| compound | symmetry | functional | remark | total magnetic moment per formula unit [μB] |
|---|---|---|---|---|
| tetragonal NiPt4 | #139 | PBEsol | doubtful; another spin order may be lower | 1.26 |